Computed values

With PET-OMAD-S (machine-learned potential), we obtain for monoclinic ordered Sc0.5Ga0.5N (Cm) (uniaxially strained by +1% along [010]) a lowest zone-center optical phonon frequency (negative if imaginary) of 134.0 cm^-1.